Calculations on Al2NdO6Pm (space group Imm2) with HSE06 (remark: 4f levels left out) yield a calculated least direct gap of 5.37 eV.
Calculations on MgO6PtTe (space group P4_2nm) with r2SCAN yield a calculated least direct gap of 1.09 eV and a calculated band gap with spin-orbit coupling of 1.17 eV.
Calculations on Ag2CdGeTe4 (space group I-4) with HSE06 yield a calculated least direct gap of 0.84 eV, a calculated band gap with spin-orbit coupling of 0.60 eV, a density of 5.82 g/cm³ and an energy above competing phases of -9 meV/atom.
Calculations on CsMn3O6 (space group C2) with r2SCAN+U yield a calculated least direct gap of 1.39 eV.
With HSE06, we obtain for Gd4OsBr4 (space group C2/c) a calculated least direct gap of 0.82 eV and a calculated band gap with spin-orbit coupling of 0.78 eV.
With HSE06, we obtain for Cu2NiGeSe4 (space group C2) a calculated least direct gap of 1.08 eV.
Calculations on F6HfPb (space group Cmme) with HSE06 yield a calculated least direct gap of 6.64 eV, a calculated band gap with spin-orbit coupling of 6.09 eV and a calculated least direct gap with spin-orbit coupling of 6.17 eV.
With r2SCAN, we obtain for pyrochlore La2Hf2O7 (space group Fd-3m) a calculated least direct gap of 4.84 eV.